First-principles data

C40 VSi2 (space group P6422) | r2SCAN-L | unit cell volume (Z = 3): 113.1 Å³
CaPtCu$_{4}$ (space group P$\bar{6}$m2, #187) | HISS+SOC | unit cell volume (6 atoms): 95.19 Å³
WMo$_{8}$ (space group I4/mmm, #139) | EAM (force field) | unit cell volume: 282.3 Å³ | number of formula units Z: 2
Hf$_{4}$ZrN$_{5}$ (space group I4/mmm, #139) | DFT-PBE | unit cell volume: 234.4 Å³ | number of formula units Z: 2 | volume per atom: 11.72 Å³
AgRuO4 (space group I41/a) | DFT-r2SCAN | unit cell volume: 310.1 Å³ | number of atoms in the cell: 24
NaTl$_{4}$In$_{3}$Br$_{8}$ (space group R$\bar{3}$m, #166) | r2SCAN+rVV10 | unit cell volume (hexagonal axes): 1657 Å³ | number of atoms in the cell: 48
lithium hexachloroniobate (space group R$\bar{3}$, #148) | r2SCAN+rVV10 | unit cell volume (hexagonal axes, 24 atoms): 550.3 Å³
SrLa$_{2}$Se$_{2}$S$_{2}$ (space group I2$_{1}$2$_{1}$2$_{1}$, #24) | DFT-HSE06 | unit cell volume (28 atoms): 719.6 Å³
Ta$_{2}$VSi$_{2}$C$_{5}$ (space group P3m1, #156) | PET-MAD-S 1.6 (machine-learned potential) | unit cell volume: 120.3 Å³ | number of formula units Z: 1
Cs2LiAsO4 (space group Cmc21) | DFT-r2SCAN | unit cell volume: 601.3 Å³ | number of atoms in the cell: 32 | volume per atom: 18.79 Å³
LiTlWO4 (space group F-43m) | DFT-r2SCAN | unit cell volume: 584.1 Å³ | number of formula units Z: 4 | volume per atom: 20.86 Å³
La$_{2}$In$_{3}$Sn$_{3}$ (space group Pmmm, #47) | DFT-r2SCAN | unit cell volume: 219.0 Å³ | number of formula units Z: 1
MoOs$_{2}$Al (space group Fm$\bar{3}$m, #225) | DFT-PBEsol | unit cell volume: 227.8 Å³ | number of formula units Z: 4
MgCdCo$_{4}$O$_{8}$ (space group F$\bar{4}$3m, #216) | CHGNet 0.3.0 (machine-learned potential) | unit cell volume: 585.1 Å³ | number of formula units Z: 4 | volume per atom: 10.45 Å³
SnSi$_{3}$O$_{8}$ (space group Immm, #71) | BLYP | unit cell volume: 226.1 Å³ | number of formula units Z: 2
delafossite PdCoO2 (space group R-3m) | optB88-vdW | unit cell volume (hexagonal axes): 126.8 Å³ | number of formula units Z: 3
Sc$_{4}$NiPt$_{3}$Cu$_{4}$Sn$_{4}$ (space group P$\bar{4}$3m, #215) | DFT-PBEsol | unit cell volume (Z = 1): 261.2 Å³
SrPdBr$_{6}$ (space group R$\bar{3}$, #148) | PET-MAD-S 1.6+D3(BJ) (machine-learned potential) | unit cell volume (hexagonal axes): 712.3 Å³ | number of atoms in the cell: 24 | volume per atom: 29.68 Å³
magnesium orthostannate (space group Imma, #74) | DFT-PBEsol | unit cell volume (56 atoms): 642.1 Å³ | volume per atom: 11.47 Å³
ordered Sr$_{0.5}$Ca$_{1.5}$NF (space group R$\bar{3}$m, #166) | DFT-HSE06 | unit cell volume (hexagonal axes): 783.4 Å³ | number of atoms in the cell: 48
Ti$_{4}$CN (space group F222, #22) | MACE-MPA-0 (machine-learned potential) | unit cell volume: 314.7 Å³ | number of formula units Z: 4
B2 ZrCo (space group Pm-3m) | BEEF-vdW | unit cell volume (Z = 1): 33.02 Å³ | volume per atom: 16.51 Å³
Cs2CdSe2 (space group Ibam) | DFT-PBEsol | unit cell volume: 747.5 Å³ | number of formula units Z: 4
Cd$_{4}$S$_{3}$Se (space group P3m1, #156) | r2SCAN+D4 | unit cell volume: 414.8 Å³ | number of formula units Z: 2 | volume per atom: 25.92 Å³